{"formula": "SmIr3B", "sg": "Pm-3m", "xc": "DFT-PBEsol", "volume of the conventional unit cell [Å³]": 74.55, "number of formula units Z": 1}